Crystal  Space group  System  Method  Remark  Result
Bi3S4  C2/m, no. 12  -  DFT-HSE06  doubtful: it includes the strain energy of another functional's geometry  formation energy from the elements -0.20 eV per atom
Co2OF3  Cmcm, no. 63  -  r2SCAN+U  -  EFG tensor eigenvalue V_zz for O -3.76 ×10²¹ V/m²; EFG asymmetry parameter η at the O site 0.65; magnitude of the O quadrupole coupling constant 2.33 MHz; maximum oxygen nuclear quadrupole resonance (NQR) frequency 0.653 MHz
MnTiO3  P-1, no. 2  -  r2SCAN+U  -  average on-site plus induced spin moment μ_s per Mn 5 μ_B
Gd3(BO3)2F3  C2/c, no. 15  -  DFT-r2SCAN  -  average Gd Bader charge 2.29 e; average B Bader charge 2.41 e; average O Bader charge -1.54 e; average F Bader charge -0.81 e
kyawthuite (BiSbO4)  C2/c  Sn on Bi's site, in the growth that favours it most  r2SCAN with HSE06 band edges  -  ΔE_f(q = +1) with the Fermi energy at the VBM 0.17 eV; ΔE_f(q = 0) with the Fermi energy at the VBM 1.81 eV; ΔE_f(q = -1) with the Fermi energy at the VBM 4.21 eV
Rb3PuCl6  P21/c  -  r2SCAN+U  -  band center ε_3p − E_VBM of occupied Cl states -2.62 eV
ZrAs on 4H-SiC(0001)  -  -  DFT-r2SCAN  -  interfacial energy γ 2.07 J/m²
Zr2Ni2Ga  P4/mbm  -  DFT-r2SCAN  -  wavelength of the dip in reflectivity 630 nm; reflectance at the dip 51 %
Li2BeSi  F-43m  -  DFT-PBEsol  doubtful  average ε_∞ 18.75; isotropically averaged refractive index n(λ → ∞) 4.330
Sr2SnS5  P2_12_12, no. 18  -  DFT-r2SCAN  -  electron density-of-states effective mass 0.40 mₑ; effective density of states at the conduction band edge at 300 K 6.4e+18 per cm³; energy distance from the lowest conduction band to the next 0.27 eV; hole effective mass m_h* 3.9 mₑ; valence-band density-of-states effective mass 4.0 mₑ; valence-band effective DOS at 300 K 2e+20 per cm³
GdO2  C2/m  (010) surface, 7.8 Å film  HISS  -  calculated VBM–CBM gap 4.79 eV
M-YTaO4  -  yttrium vacancy  r2SCAN with HSE06 band edges  -  emission linewidth at 300 K for electron capture by the -2 charge state 0.69 eV